Bi2Al4O9 [Pbam], interstitial O / r2SCAN with HSE06 band edges (remark: further charges may be stable) / zero phonon line (electron capture at charge -1) 2.25 eV / relaxation energy (electron capture at charge -1) 1.12 eV / mean phonon energy (electron capture at charge -1) 70 meV / lower bound on the Huang Rhys factor (electron capture at charge -1) 16.0 / classical barrier to nonradiative capture (electron capture at charge -1) 0.28 eV / emission peak if radiative (electron capture at charge -1) 1.13 eV
Sr<sub>4</sub>As<sub>2</sub>O [No. 139], missing As atom (V<sub>As</sub>) / r2SCAN+rVV10 with HSE06 band edges (remark: further charges may be stable) / zero phonon line (electron capture at charge +2) 0.92 eV / relaxation energy (electron capture at charge +2) 0.44 eV / mean phonon energy (electron capture at charge +2) 26 meV / lower bound on the Huang Rhys factor (electron capture at charge +2) 17.2 / classical barrier to nonradiative capture (electron capture at charge +2) 0.13 eV / emission peak if radiative (electron capture at charge +2) 0.48 eV
monoclinic indium orthotantalate, In self-interstitial (In<sub>i</sub>) / r2SCAN with HSE06 band edges (remark: further charges may be stable) / zero phonon line (hole capture at charge +1) 3.56 eV / relaxation energy (hole capture at charge +1) 1.10 eV / mean phonon energy (hole capture at charge +1) 61 meV / lower bound on the Huang Rhys factor (hole capture at charge +1) 18.0 / classical barrier to nonradiative capture (hole capture at charge +1) 1.37 eV / emission peak if radiative (hole capture at charge +1) 2.45 eV
K2Si2O5 [Cc], N on O's site, site 4a at 0.18 0.17 0.32 / r2SCAN with HSE06 band edges (remark: further charges may be stable) / zero phonon line (electron capture at charge 0) 3.73 eV / relaxation energy (electron capture at charge 0) 1.27 eV / mean phonon energy (electron capture at charge 0) 82 meV / lower bound on the Huang Rhys factor (electron capture at charge 0) 15.4 / classical barrier to nonradiative capture (electron capture at charge 0) 1.19 eV / emission peak if radiative (electron capture at charge 0) 2.46 eV
GeSiS<sub>4</sub> [No. 82], substitutional Al on the Ge site (Al<sub>Ge</sub>) / r2SCAN with HSE06 band edges (remark: further charges may be stable) / zero phonon line (electron capture at charge 0) 2.74 eV / relaxation energy (electron capture at charge 0) 0.56 eV / mean phonon energy (electron capture at charge 0) 40 meV / lower bound on the Huang Rhys factor (electron capture at charge 0) 14.0 / classical barrier to nonradiative capture (electron capture at charge 0) 2.12 eV / emission peak if radiative (electron capture at charge 0) 2.18 eV
K<sub>2</sub>Zn(H<sub>2</sub>P<sub>2</sub>O<sub>7</sub>)<sub>2</sub>·2H<sub>2</sub>O [No. 2], substitutional Li on the Zn site (Li<sub>Zn</sub>) / r2SCAN with HSE06 band edges / zero phonon line (electron capture at charge 0) 4.91 eV / relaxation energy (electron capture at charge 0) 1.74 eV / mean phonon energy (electron capture at charge 0) 110 meV / lower bound on the Huang Rhys factor (electron capture at charge 0) 15.9 / classical barrier to nonradiative capture (electron capture at charge 0) 1.43 eV / emission peak if radiative (electron capture at charge 0) 3.16 eV
tetragonal zircon bismuth vanadium tetraoxide [No. 141], substitutional N on the O site (N<sub>O</sub>) / r2SCAN with HSE06 band edges / zero phonon line (electron capture at charge 0) 2.56 eV / relaxation energy (electron capture at charge 0) 1.01 eV / mean phonon energy (electron capture at charge 0) 64 meV / lower bound on the Huang Rhys factor (electron capture at charge 0) 15.9 / classical barrier to nonradiative capture (electron capture at charge 0) 0.59 eV / emission peak if radiative (electron capture at charge 0) 1.55 eV
2H-MoS2 [P63/mmc], P on Mo's site / r2SCAN+rVV10 with HSE06 band edges / zero phonon line (electron capture at charge 0) 1.00 eV / relaxation energy (electron capture at charge 0) 0.01 eV / emission peak if radiative (electron capture at charge 0) 0.99 eV / emission width at 300 K (electron capture at charge 0) 0.06 eV
Ge<sub>4</sub>Se<sub>3</sub>S [No. 2], substitutional F on the S site (F<sub>S</sub>) / r2SCAN+rVV10 with HSE06 band edges / zero phonon line (electron capture at charge 0) 0.75 eV / relaxation energy (electron capture at charge 0) 0.36 eV / mean phonon energy (electron capture at charge 0) 9 meV / lower bound on the Huang Rhys factor (electron capture at charge 0) 38.0 / classical barrier to nonradiative capture (electron capture at charge 0) 0.11 eV / emission peak if radiative (electron capture at charge 0) 0.39 eV
BaCa(CO3)2 [P321], Ca on Ba's site / r2SCAN with HSE06 band edges (remark: further charges may be stable) / zero phonon line (electron capture at charge +1) 4.99 eV / relaxation energy (electron capture at charge +1) 1.25 eV / mean phonon energy (electron capture at charge +1) 79 meV / classical barrier to nonradiative capture (electron capture at charge +1) 2.79 eV / emission peak if radiative (electron capture at charge +1) 3.74 eV / emission width at 300 K (electron capture at charge +1) 0.78 eV
lithium metagermanate [No. 36], missing O atom (V<sub>O</sub>), 8b site (0.15, 0.18, 0.4) / r2SCAN with HSE06 band edges (remark: further charges may be stable) / zero phonon line (electron capture at charge +2) 3.56 eV / relaxation energy (electron capture at charge +2) 2.70 eV / mean phonon energy (electron capture at charge +2) 18 meV / lower bound on the Huang Rhys factor (electron capture at charge +2) 151.2 / classical barrier to nonradiative capture (electron capture at charge +2) 0.07 eV
Cs2Te2 [Pbam], Te vacancy / r2SCAN+rVV10 with HSE06 band edges / zero phonon line (hole capture at charge -1) 1.41 eV
rutile tin(IV) oxide, substitutional W on the Sn site (W<sub>Sn</sub>) / DD-RSH-CAM (remark: further charges may be stable) / zero phonon line (hole capture at charge +1) 2.48 eV / relaxation energy (hole capture at charge +1) 0.93 eV / mean phonon energy (hole capture at charge +1) 81 meV / lower bound on the Huang Rhys factor (hole capture at charge +1) 11.4 / classical barrier to nonradiative capture (hole capture at charge +1) 0.64 eV / emission peak if radiative (hole capture at charge +1) 1.55 eV
SrWON2 [P1], Ce on Sr's site, site 1a at 0.74 0.77 0.75 / r2SCAN with HSE06 band edges (remark: further charges may be stable) / zero phonon line (hole capture at charge +1) 0.95 eV / relaxation energy (hole capture at charge +1) 0.32 eV / mean phonon energy (hole capture at charge +1) 62 meV / lower bound on the Huang Rhys factor (hole capture at charge +1) 5.2 / classical barrier to nonradiative capture (hole capture at charge +1) 0.31 eV / emission peak if radiative (hole capture at charge +1) 0.63 eV
Ba<sub>2</sub>LaTaO<sub>6</sub> [No. 14], missing La atom (V<sub>La</sub>) / r2SCAN with HSE06 band edges (remark: further charges may be stable) / zero phonon line (electron capture at charge +2) 3.73 eV
SrGa2Ge2O8 [P21/c], Li on Sr's site / r2SCAN with HSE06 band edges / zero phonon line (electron capture at charge 0) 3.53 eV / relaxation energy (electron capture at charge 0) 1.22 eV / mean phonon energy (electron capture at charge 0) 61 meV / lower bound on the Huang Rhys factor (electron capture at charge 0) 20.0 / classical barrier to nonradiative capture (electron capture at charge 0) 1.10 eV / emission peak if radiative (electron capture at charge 0) 2.32 eV
AgCu<sub>2</sub>NbSe<sub>4</sub> [No. 111], missing Se atom (V<sub>Se</sub>) / r2SCAN+rVV10 with HSE06 band edges (remark: further charges may be stable) / zero phonon line (electron capture at charge +1) 1.71 eV / relaxation energy (electron capture at charge +1) 0.66 eV / mean phonon energy (electron capture at charge +1) 7 meV / lower bound on the Huang Rhys factor (electron capture at charge +1) 90.7 / classical barrier to nonradiative capture (electron capture at charge +1) 0.42 eV / emission peak if radiative (electron capture at charge +1) 1.05 eV
lapieite (CuNiSbS<sub>3</sub>), missing S atom (V<sub>S</sub>), Wyckoff position 4a (0.21, 0.13, 0.91) / r2SCAN with HSE06 band edges (remark: further charges may be stable) / zero phonon line (electron capture at charge +1) 0.99 eV / relaxation energy (electron capture at charge +1) 0.54 eV / mean phonon energy (electron capture at charge +1) 7 meV / lower bound on the Huang Rhys factor (electron capture at charge +1) 75.2 / classical barrier to nonradiative capture (electron capture at charge +1) 0.09 eV / emission peak if radiative (electron capture at charge +1) 0.44 eV
Pb2ZrTiO6 [R3m], O vacancy, site 9b at 0.17 0.83 0.29 / r2SCAN with HSE06 band edges (remark: further charges may be stable) / zero phonon line (hole capture at charge 0) 2.68 eV / relaxation energy (hole capture at charge 0) 0.69 eV / mean phonon energy (hole capture at charge 0) 45 meV / classical barrier to nonradiative capture (hole capture at charge 0) 1.44 eV / emission peak if radiative (hole capture at charge 0) 2.00 eV / emission width at 300 K (hole capture at charge 0) 0.50 eV
Ca<sub>3</sub>In<sub>2</sub>As<sub>4</sub> [No. 58], As self-interstitial (As<sub>i</sub>) / r2SCAN+rVV10 with HSE06 band edges (remark: further charges may be stable) / zero phonon line (electron capture at charge +1) 0.48 eV / relaxation energy (electron capture at charge +1) 0.43 eV / mean phonon energy (electron capture at charge +1) 15 meV / lower bound on the Huang Rhys factor (electron capture at charge +1) 27.9 / classical barrier to nonradiative capture (electron capture at charge +1) 0.00 eV
Mg<sub>2</sub>HgTe<sub>3</sub> [No. 9], missing Mg atom (V<sub>Mg</sub>), Wyckoff position 4a (0.0, 0.25, 0.5) / r2SCAN+rVV10 with HSE06 band edges (remark: further charges may be stable) / zero phonon line (electron capture at charge -1) 1.15 eV / relaxation energy (electron capture at charge -1) 0.37 eV / mean phonon energy (electron capture at charge -1) 18 meV / lower bound on the Huang Rhys factor (electron capture at charge -1) 20.6 / classical barrier to nonradiative capture (electron capture at charge -1) 0.41 eV / emission peak if radiative (electron capture at charge -1) 0.78 eV
beta-distrontium silicate [No. 14], Sr self-interstitial (Sr<sub>i</sub>) / HSE (remark: further charges may be stable) / zero phonon line (hole capture at charge +1) 5.29 eV / relaxation energy (hole capture at charge +1) 1.39 eV / mean phonon energy (hole capture at charge +1) 38 meV / classical barrier to nonradiative capture (hole capture at charge +1) 2.75 eV / emission peak if radiative (hole capture at charge +1) 3.91 eV / emission width at 300 K (hole capture at charge +1) 0.68 eV
BiGaTeO<sub>6</sub> [No. 149], missing Bi atom (V<sub>Bi</sub>) / r2SCAN with HSE06 band edges / zero phonon line (electron capture at charge -2) 2.86 eV / relaxation energy (electron capture at charge -2) 1.24 eV / mean phonon energy (electron capture at charge -2) 61 meV / lower bound on the Huang Rhys factor (electron capture at charge -2) 20.3 / classical barrier to nonradiative capture (electron capture at charge -2) 0.52 eV / emission peak if radiative (electron capture at charge -2) 1.61 eV
K<sub>2</sub>LiAlP<sub>2</sub> [No. 72], substitutional C on the P site (C<sub>P</sub>) / r2SCAN with HSE06 band edges / zero phonon line (electron capture at charge 0) 1.53 eV / relaxation energy (electron capture at charge 0) 0.33 eV / mean phonon energy (electron capture at charge 0) 45 meV / emission peak if radiative (electron capture at charge 0) 1.20 eV
Cu3VSe4 [P-43m], interstitial Se / r2SCAN with HSE06 band edges / zero phonon line (hole capture at charge -1) 1.13 eV / relaxation energy (hole capture at charge -1) 0.08 eV / emission peak if radiative (hole capture at charge -1) 1.06 eV / emission width at 300 K (hole capture at charge -1) 0.15 eV
hafnon (hafnium(IV) silicate), substitutional Ta on the Si site (Ta<sub>Si</sub>) / DD-RSH-CAM / zero phonon line (hole capture at charge 0) 6.12 eV / relaxation energy (hole capture at charge 0) 1.36 eV / mean phonon energy (hole capture at charge 0) 76 meV / lower bound on the Huang Rhys factor (hole capture at charge 0) 17.8 / classical barrier to nonradiative capture (hole capture at charge 0) 4.17 eV / emission peak if radiative (hole capture at charge 0) 4.76 eV
Ba<sub>3</sub>In<sub>2</sub>O<sub>6</sub> [No. 139], substitutional K on the Ba site (K<sub>Ba</sub>), at (0, 0, 0.18) on a 4e lattice site / r2SCAN with HSE06 band edges (remark: further charges may be stable) / zero phonon line (electron capture at charge 0) 1.69 eV / relaxation energy (electron capture at charge 0) 0.74 eV / mean phonon energy (electron capture at charge 0) 42 meV / lower bound on the Huang Rhys factor (electron capture at charge 0) 17.6 / classical barrier to nonradiative capture (electron capture at charge 0) 0.30 eV / emission peak if radiative (electron capture at charge 0) 0.95 eV
In7GaO12 [C2/c], interstitial O / r2SCAN with HSE06 band edges (remark: further charges may be stable) / zero phonon line (electron capture at charge +1) 1.79 eV / mean phonon energy (electron capture at charge +1) 67 meV / classical barrier to nonradiative capture (electron capture at charge +1) 0.27 eV
Cd<sub>2</sub>(SO<sub>4</sub>)(OH)<sub>2</sub> [No. 15], substitutional C on the O site (C<sub>O</sub>), Wyckoff position 8f (0.11, 0.42, 0.41) / r2SCAN with HSE06 band edges / zero phonon line (electron capture at charge +2) 2.34 eV / classical barrier to nonradiative capture (electron capture at charge +2) 0.04 eV
CdZn<sub>7</sub>Se<sub>8</sub> [No. 216], missing Zn atom (V<sub>Zn</sub>), 4b site (0.5, 0.5, 0.5) / r2SCAN with HSE06 band edges / zero phonon line (electron capture at charge -1) 1.34 eV / relaxation energy (electron capture at charge -1) 0.38 eV / mean phonon energy (electron capture at charge -1) 18 meV / lower bound on the Huang Rhys factor (electron capture at charge -1) 20.8 / classical barrier to nonradiative capture (electron capture at charge -1) 0.60 eV / emission peak if radiative (electron capture at charge -1) 0.96 eV
PdSe2O5 [C2/c], interstitial Pd / r2SCAN+rVV10 with HSE06 band edges / zero phonon line (electron capture at charge +1) 1.57 eV / relaxation energy (electron capture at charge +1) 0.52 eV / mean phonon energy (electron capture at charge +1) 37 meV / emission peak if radiative (electron capture at charge +1) 1.04 eV / emission width at 300 K (electron capture at charge +1) 0.42 eV
MgGa<sub>2</sub>SnAs<sub>4</sub> [No. 121], missing Ga atom (V<sub>Ga</sub>) / r2SCAN+rVV10 with HSE06 band edges (remark: further charges may be stable) / zero phonon line (hole capture at charge -1) 0.80 eV / relaxation energy (hole capture at charge -1) 0.26 eV / mean phonon energy (hole capture at charge -1) 18 meV / lower bound on the Huang Rhys factor (hole capture at charge -1) 14.9 / classical barrier to nonradiative capture (hole capture at charge -1) 0.28 eV / emission peak if radiative (hole capture at charge -1) 0.54 eV